Calculated properties

formula; symmetry; case; functional; result
Co6Ga5Al; Cmmm; -; HSE06 hybrid DFT; computed band-gap energy 0.0 eV
Ce3PaRb3Te8; R-3m, No. 166; -; r²SCAN+rVV10 shifted to the HSE06 gap; "computed absorption onset energy minus bandgap 0.06 eV; photon energy at which the direct absorption coefficient reaches 10 μm⁻¹ 3.71 eV; direct-transition absorption coefficient α(589 nm) 0.00 per μm; η_max of an ideal 0.5 μm thick solar cell (direct transitions only) 11.7 %"
F9K3Li2Pt; P-3m1, No. 164; -; r²SCAN with spin–orbit coupling; "energy separation of the spin-split valence bands 0.00 meV; spin-splitting parameter α of the valence band 0.00 eV Å; energy separation of the spin-split conduction bands 0.00 meV; spin-splitting parameter α of the conduction band 0.00 eV Å"
Hf8NiTe6; Pmmn, No. 59; -; r2SCAN meta-GGA; "E_above_hull 11 meV per atom; atomization energy per atom 5.33 eV per atom; crystallographic density Dx 10.01 g/cc; formation enthalpy with spin-orbit coupling -0.716 eV per atom"
Sb3O4F; Cc; -; r²SCAN+rVV10; "E_above_hull 30 meV per atom; atomization energy per atom 4.19 eV per atom; crystallographic density Dx 5.49 g/cc; formation enthalpy with spin-orbit coupling -1.591 eV per atom"
Cu2GaPd; P4/mmm, No. 123; -; r2SCAN meta-GGA; computed band-gap energy 0.0 eV
AcAgSeTe; R-3m, No. 166; -; r²SCAN+rVV10 shifted to the HSE06 gap; "static refractive index n(0) 2.72; ε∞ 7.38; refractive index at 589 nm 3.04; optical anisotropy Δn in the long-wavelength limit 0.093; birefringence at 589 nm 0.194; photon energy at which the direct absorption coefficient reaches 1 μm⁻¹ 2.38 eV"
AgC4Mg3O12; C2, No. 5; absolute temperature 300 K; r2SCAN meta-GGA; "third-order anharmonic force in classically sampled thermal configurations as a percent of the harmonic force 13; 100 × τ_4ph⁻¹/τ_total⁻¹ for heat-carrying modes 11; tunnelling contribution as a percentage of thermal conductivity 14"